We ran HSE06 on ordered Hf0.75Zr0.25Se2 in R-3m and found that its computed monolayer band gap is 1.25 eV.
When C14H16CuN2O6 in P21/c is calculated with HSE06, the computed monolayer band gap is 4.17 eV.